Formula	Symmetry	Functional	Result
gold	Cmcm, orthorhombic	DFT (PBEsol)	volume of the unit cell (4 atoms) 68.22 Å³
HfTaS2Se2	Cm	r2SCAN+D3(BJ)	volume of the unit cell 531.5 Å³; number of atoms in the cell 24; volume per atom 22.14 Å³